Calculated properties

formula & symmetry & theory & remark & result \\
\hline
ScGaN$_{2}$ & P3m1, No. 156 & RPBE & - & cell volume V 54.55 Å³; number of formula units Z 1; volume per atom 13.64 Å³ \\
NbB2 & I41/amd & r²SCAN & - & cell volume V 110.5 Å³; number of formula units Z 4 \\
PbSi$_{2}$Ge$_{3}$ & Cm, No. 8 & PET-OMat-S (machine-learned potential) & - & unit cell volume (12 atoms) 300.4 Å³ \\
RhGa3 & P42/mnm & PBE+D3 & - & cell volume (16 atoms) 276.0 Å³ \\
PbRuO$_{3}$ & Pm$\bar{3}$m, No. 221 & PBEsol & - & cell volume 60.62 Å³; number of atoms in the cell 5; volume per atom 12.12 Å³ \\
NaMgSb & P4/nmm, No. 129 & r²SCAN & - & volume of the unit cell 164.6 Å³; number of atoms in the cell 6; volume per atom 27.44 Å³ \\
Ba$_{3}$Sc$_{2}$O$_{5}$I$_{2}$ & I4/mmm, No. 139 & r²SCAN & - & unit cell volume 525.4 Å³; number of atoms in the cell 24 \\
TaNi6Ga & P4/mmm & r²SCAN & - & cell volume V (8 atoms) 92.06 Å³ \\
Fe$_{3}$GaAl$_{2}$ & P4/mmm, No. 123 & HSE06 & doubtful: it relaxed to a cell whose proportions differ from the given one's by over 8% & unit cell volume 81.83 Å³; number of atoms in the cell 6 \\
ScGa$_{3}$O$_{6}$ & C2/m, No. 12 & r²SCAN & - & unit cell volume 445.2 Å³; number of formula units Z 4 \\
YNiGa$_{2}$ & Cmcm, No. 63 & r²SCAN & - & unit-cell volume (16 atoms) 285.1 Å³ \\
AgCd2InSe4 & I-42m & r²SCAN+rVV10 & - & cell volume V (16 atoms) 448.0 Å³ \\